[DFT-r2SCAN] hexagonal Al3CuIr2Zr3 (space group No. 189): states at Fermi level with spin-orbit coupling = 0.31 per eV per atom, cohesive energy with spin-orbit coupling = 5.73 eV/atom